DFT results

When Cd2Ge2AsP3 (C2) (+1% uniaxial strain along [100]) is calculated with PET-OMat-S (machine-learned potential), the wavenumber of the lowest-lying optical phonon at the Brillouin zone centre (negative if imaginary) is 55.58 1/cm.